DFT results

- Cr2AlSi3 [P4mm]: r2SCAN meta-GGA ε′(633 nm) 20, imaginary dielectric function ε2(633 nm) 10
- BiPd3O6 [Cmmm], neutral missing O atom, O-rich limit: r2SCAN meta-GGA formation enthalpy 1.51 eV
- TlYHgS3 [Cmcm]: r²SCAN+rVV10 E_hull 57 meV per atom, cohesive energy Ec 3.96 eV/atom, calculated density 6.28 g/cm^3, SOC-corrected formation energy -1.163 eV/atom
- RuRh2Pt [I-4m2]: mBEEF ΔEf -0.01 eV/atom
- Ni4AlAs3 [P-6m2]: r2SCAN meta-GGA cell volume per atom 13.9 Å^3/atom
- K3Bi5(PO4)6 [C2/c]: r2SCAN meta-GGA E_hull 0.0 meV per atom, cohesive energy Ec 4.88 eV/atom, calculated density 5.44 g/cm^3, SOC-corrected formation energy -2.106 eV/atom
- La4Zn5Ge6 [Cmc21]: r2SCAN meta-GGA dNN(Zn–Ge) 2.50 Å, NN Ge–Ge separation 2.53 Å, dNN(La–Ge) 3.01 Å
- Sc4IrZn3 [P4/mmm]: r2SCAN meta-GGA imaginary dielectric function ε2 (interband only) at 0.5 eV 19, imaginary dielectric function ε2 (interband only) at 0.75 eV 12, imaginary dielectric function ε2 (interband only) at 1 eV 13, imaginary dielectric function ε2 (interband only) at 1.25 eV 14, imaginary dielectric function ε2 (interband only) at 1.5 eV 19, imaginary dielectric function ε2 (interband only) at 2 eV 15
- Sr2Ta2O7 [Cmc21], free carriers (electrons): r²SCAN + spin-orbit coupling absolute Seebeck coefficient S(T = 900 K) at doping level N = 1e+18 cm⁻³ -653 uV/K, absolute Seebeck coefficient S(T = 900 K) at doping level N = 1e+19 cm⁻³ -455 uV/K, absolute Seebeck coefficient S(T = 900 K) at doping level N = 1e+20 cm⁻³ -263 uV/K, absolute Seebeck coefficient S(T = 900 K) at doping level N = 1e+21 cm⁻³ -117 uV/K
- Tl2MnCl2F2 [I4/mmm]: HSE06 hybrid DFT calculated min. direct gap 4.14 eV, calculated electronic band gap Eg with SOC included 3.87 eV
- Tl2PbTe2 [R-3m]: HSE06+D3 ΔEf -0.33 eV/atom
- SrHSI [P63mc]: HSE06 hybrid DFT calculated E_gap 4.99 eV
- SrGa2Si2O8 [C2/c], Cr on Ga's site, site 8f at 0.13 0.07 0.88: r²SCAN with HSE06 band edges (3+/2+) charge transition level above the VBM 0.22 eV, (3+/2+) charge transition level below the CBM 5.64 eV, (2+/+) charge transition level above the VBM 1.12 eV, (2+/+) charge transition level below the CBM 4.74 eV, (+/0) charge transition level above the VBM 3.26 eV, (+/0) charge transition level below the CBM 2.60 eV
- V3Ru2 [P4/mmm], (110) plane strained biaxially by +2%: WC D(E) averaged from about 0.2 eV below to about 0.2 eV above EF 1.219 states/eV per atom
- CsSrBr3 [Pnma]: PET-OMat-S (machine-learned potential) softest optical mode frequency at q = 0 (negative if unstable) 14.86 cm^-1
- Gd2HgPb3 [Cmmm]: r2SCAN meta-GGA average Bader volume of Gd 20.4 Å³, average Bader volume of Hg 28.2 Å³, average Bader volume of Pb 32.3 Å³
- Ca4Bi2O9 [P-3c1], free carriers (electrons): r²SCAN + spin-orbit coupling absolute Seebeck coefficient S(T = 300 K) at doping level N = 1e+18 cm⁻³ -407 uV/K, absolute Seebeck coefficient S(T = 300 K) at doping level N = 1e+19 cm⁻³ -218 uV/K, absolute Seebeck coefficient S(T = 300 K) at doping level N = 1e+20 cm⁻³ -75 uV/K
- MgAg6Al6 [P6/mmm]: r2SCAN meta-GGA ε′(633 nm) -16, imaginary dielectric function ε2(633 nm) 26
- tetragonal YPO4(110)/monoclinic TiS3(001) heterojunction: r²SCAN+rVV10 with HSE06 band edges hole barrier from YPO4 into TiS3 -2.53 eV, electron barrier from TiS3 into YPO4 4.25 eV
- face-centered cubic Pd(110)/tetragonal La2O2Te(103), fit 2: r²SCAN+rVV10 (remark: this method failed a lab check: work of separation) work of separation 1.86 J/m^2
- Hf4Ru3Co [Pmmm], +0.5% biaxial strain in the (001) plane: PBEsol+DMFT max. long-lived d moment (PM state) 0.561 μ_B, maximum instantaneous local moment of a d shell 1.511 μ_B, quasiparticle mass renormalisation 1.503
- BaPdAgGe2 [I-4m2]: r2SCAN meta-GGA ħω_p (intraband, unscreened) 4.88 eV, lowest bare plasma energy over all polarisations 4.37 eV, first (lowest) plasmon energy 11.59 eV, −Re(ε)/Im(ε) at a wavelength of 633 nm 0.16, absorptance averaged over the solar spectrum in the opaque limit 46 %, daylight transmittance of a 10 nm film 44 %
- Ta2Nb2S7Se [P3m1]: HSE12 calculated E_gap 0.00 eV
- ferroelectric LiTaO3 [R3c]: r2SCAN meta-GGA powder d_eff 7.09 pm/V, maximum second-order NLO coefficient d for co-polarized fundamental and SH waves 14.0 pm/V, Miller's delta 0.149 pm/V